With r²SCAN, we obtain for HgAg2GeSeS3(010) surface (space group Cm) (remark: on (010), next to Ag, Hg and S) a r2SCAN dissociative adsorption energy of H2 (adjacent fragments) of 0.10 eV.
With r²SCAN, we obtain for the (20-1) surface of Ag2Te2Se (space group R-3m) (remark: on (20−1), next to Se and Te) a r2SCAN dissociative adsorption energy of H2 (adjacent fragments) of -0.43 eV.